In experiments on bulk K (bcc, Im-3m), the band gap is 0 eV (a metal, no gap). Within PBE+D3(BJ), a (0001)-oriented surface of hcp K (15.6 Å film) is found to have a computed bandgap energy of 0.00 eV.
PbMgTeO6 [#149] was studied in HSE06, where its computed bandgap energy equals 1.53 eV.